formula & space group & theory & result \\
\hline
monoclinic As$_{2}$Se$_{3}$ & C2/m & strained cells' levels (r2SCAN, without spin-orbit coupling) & valence-band deformation potential 2.3 eV \\
orthorhombic CoYSrO$_{4}$ & Aem2 & r2SCAN+U & volume per atom 12 Å^3/atom \\